Calculated properties

When electron carriers in ZrTeO₅ (C2/c, #15) is calculated with HSE06 with spin–orbit coupling, the Seebeck coefficient (1e+18 cm⁻³ doping, 300 K) is -424 μV K⁻¹, the Seebeck coefficient (1e+19 cm⁻³ doping, 300 K) is -231 μV K⁻¹ and the Seebeck coefficient (1e+20 cm⁻³ doping, 300 K) is -79 μV K⁻¹. When electron carriers in BaZr₂O₅ (C2/m, #12) is calculated with r2SCAN with spin–orbit coupling, the Seebeck coefficient (1e+18 cm⁻³ doping, 300 K) is -528 μV K⁻¹, the Seebeck coefficient (1e+19 cm⁻³ doping, 300 K) is -331 μV K⁻¹, the Seebeck coefficient (1e+20 cm⁻³ doping, 300 K) is -150 μV K⁻¹ and the Seebeck coefficient (1e+21 cm⁻³ doping, 300 K) is -31 μV K⁻¹. We ran r2SCAN with spin–orbit coupling on electrons in Bi2Sb2Te3Se3 (R3m) (remark: The undoped crystal's own electrons and holes change the coefficient by 10 μV/K or more up to 10¹⁹ per cm³ at 300 K, up to 10¹⁹ at 600 K and up to 10²⁰ at 900 K, and the second set's often at heavier doping and lower temperature too. Those values, of which some even have their sign reversed, hang on the gap, and on giving electrons and holes the same relaxation time. r2SCAN usually makes a gap too narrow. HSE06 gives these bands a gap of 0.06 eV) and found that its Seebeck coefficient (1e+19 cm⁻³ doping, 300 K) is -178 μV K⁻¹ and its Seebeck coefficient (1e+20 cm⁻³ doping, 300 K) is -47 μV K⁻¹. When electron carriers in zinc-blende CdSe (F4̄3m, #216) is calculated with r2SCAN with spin–orbit coupling, the Seebeck coefficient (1e+18 cm⁻³ doping, 300 K) is -203 μV K⁻¹ and the Seebeck coefficient (1e+19 cm⁻³ doping, 300 K) is -67 μV K⁻¹. When electrons in Ag2Al2SeS3 (C2) is calculated with HSE06 with spin–orbit coupling, the Seebeck coefficient (1e+18 cm⁻³ doping, 300 K) is -302 μV K⁻¹, the Seebeck coefficient (1e+19 cm⁻³ doping, 300 K) is -127 μV K⁻¹ and the Seebeck coefficient (1e+20 cm⁻³ doping, 300 K) is -33 μV K⁻¹. When holes in 8H-ZnS (P63mc) is calculated with r2SCAN with spin–orbit coupling, the Seebeck coefficient (1e+18 cm⁻³ doping, 300 K) is 560 μV K⁻¹, the Seebeck coefficient (1e+20 cm⁻³ doping, 300 K) is 183 μV K⁻¹ and the Seebeck coefficient (1e+21 cm⁻³ doping, 300 K) is 65 μV K⁻¹. When electron carriers in Na₆Be₈O₁₁ (P1̄, #2) is calculated with HSE06 with spin–orbit coupling, the Seebeck coefficient (1e+18 cm⁻³ doping, 300 K) is -422 μV K⁻¹, the Seebeck coefficient (1e+19 cm⁻³ doping, 300 K) is -230 μV K⁻¹ and the Seebeck coefficient (1e+20 cm⁻³ doping, 300 K) is -78 μV K⁻¹. When electrons in BaAl2Se4 (Cccm) is calculated with HSE06 with spin–orbit coupling, the Seebeck coefficient (1e+18 cm⁻³ doping, 300 K) is -411 μV K⁻¹, the Seebeck coefficient (1e+19 cm⁻³ doping, 300 K) is -220 μV K⁻¹ and the Seebeck coefficient (1e+20 cm⁻³ doping, 300 K) is -76 μV K⁻¹. We ran r2SCAN with spin–orbit coupling on electron carriers in Bi₄V₂O₁₁ (P1̄, #2) and found that its Seebeck coefficient (1e+18 cm⁻³ doping, 300 K) is -564 μV K⁻¹, its Seebeck coefficient (1e+19 cm⁻³ doping, 300 K) is -369 μV K⁻¹, its Seebeck coefficient (1e+20 cm⁻³ doping, 300 K) is -200 μV K⁻¹ and its Seebeck coefficient (1e+21 cm⁻³ doping, 300 K) is -66 μV K⁻¹. We ran HSE06 with spin–orbit coupling on hole transport in ordered Sr₀.₅Ca₁.₅Ge (Pmc2₁, #26) and found that its Seebeck coefficient (1e+18 cm⁻³ doping, 300 K) is 471 μV K⁻¹, its Seebeck coefficient (1e+19 cm⁻³ doping, 300 K) is 278 μV K⁻¹, its Seebeck coefficient (1e+20 cm⁻³ doping, 300 K) is 116 μV K⁻¹ and its Seebeck coefficient (1e+21 cm⁻³ doping, 300 K) is 35 μV K⁻¹. When hole transport in cubic CsSnCl₃ (Pm3̄m, #221) is calculated with r2SCAN with spin–orbit coupling (remark: The undoped crystal's own electrons and holes change the coefficient by 10 μV/K or more up to 10¹⁸ per cm³ at 900 K, and the second set's often at heavier doping and lower temperature too. Those values hang on the gap, and on giving electrons and holes the same relaxation time. r2SCAN usually makes a gap too narrow. HSE06 gives these bands a gap of 0.81 eV), the Seebeck coefficient (1e+18 cm⁻³ doping, 300 K) is 180 μV K⁻¹ and the Seebeck coefficient (1e+19 cm⁻³ doping, 300 K) is 60 μV K⁻¹. We ran HSE06 with spin–orbit coupling on holes in K3AuSe2 (R-3c) and found that its Seebeck coefficient (1e+18 cm⁻³ doping, 300 K) is 721 μV K⁻¹, its Seebeck coefficient (1e+19 cm⁻³ doping, 300 K) is 523 μV K⁻¹, its Seebeck coefficient (1e+20 cm⁻³ doping, 300 K) is 324 μV K⁻¹ and its Seebeck coefficient (1e+21 cm⁻³ doping, 300 K) is 124 μV K⁻¹. When hole transport in CaPtGe₂ (Immm, #71) is calculated with HSE06 with spin–orbit coupling, the Seebeck coefficient (1e+18 cm⁻³ doping, 300 K) is -3 μV K⁻¹, the Seebeck coefficient (1e+19 cm⁻³ doping, 300 K) is -3 μV K⁻¹, the Seebeck coefficient (1e+20 cm⁻³ doping, 300 K) is -4 μV K⁻¹ and the Seebeck coefficient (1e+21 cm⁻³ doping, 300 K) is -6 μV K⁻¹. When electron carriers in Na₄B₂O₅ (C2/c, #15) is calculated with r2SCAN with spin–orbit coupling, the Seebeck coefficient (1e+18 cm⁻³ doping, 300 K) is -412 μV K⁻¹, the Seebeck coefficient (1e+19 cm⁻³ doping, 300 K) is -221 μV K⁻¹ and the Seebeck coefficient (1e+20 cm⁻³ doping, 300 K) is -73 μV K⁻¹. We ran HSE06 with spin–orbit coupling on electron carriers in SbSeS₅ (P1, #1) and found that its Seebeck coefficient (1e+18 cm⁻³ doping, 300 K) is -552 μV K⁻¹, its Seebeck coefficient (1e+19 cm⁻³ doping, 300 K) is -354 μV K⁻¹, its Seebeck coefficient (1e+20 cm⁻³ doping, 300 K) is -161 μV K⁻¹ and its Seebeck coefficient (1e+21 cm⁻³ doping, 300 K) is -23 μV K⁻¹. When electron carriers in AgAsO₃ (C2/m, #12) is calculated with HSE06 with spin–orbit coupling, the Seebeck coefficient (1e+18 cm⁻³ doping, 300 K) is -343 μV K⁻¹, the Seebeck coefficient (1e+19 cm⁻³ doping, 300 K) is -159 μV K⁻¹ and the Seebeck coefficient (1e+20 cm⁻³ doping, 300 K) is -44 μV K⁻¹.